Simulation summary

Q: What does GFN1-xTB (tight binding) give for As1 In2 P1 (R3m)?
A: The conventional cell volume (hexagonal axes) is 326.9 Å³, the number of formula units Z is 3 and the volume per atom is 27.24 Å³.

Task: estimate the PBEsol result for As1 N1 Y2 (P3m1).
Answer: conventional cell volume (Z = 1) 96.02 Å³

Q: What does LDA give for Al1 N1 O1 Zn1 (Pca21)?
A: The conventional cell volume (Z = 4) is 170.8 Å³.

Task: estimate the r2SCAN result for antifluorite K2O (Fm-3m).
Answer: conventional cell volume (12 atoms) 257.8 Å³

Task: estimate the PBEsol result for Be4 Fe1 Pb1 (F-43m).
Answer: conventional cell volume 253.6 Å³ and number of formula units Z 4

Task: estimate the HSE06 result for C3 Hf4 (R-3m).
Answer: conventional cell volume (hexagonal axes) 299.6 Å³ and number of formula units Z 3

Task: estimate the r2SCAN result for FrCdP (P4/nmm).
Answer: conventional cell volume (6 atoms) 190.0 Å³ and volume per atom 31.66 Å³

Task: estimate the r2SCAN result for H3 K1 Mn1 (P63/mmc).
Answer: conventional cell volume 144.7 Å³ and number of formula units Z 2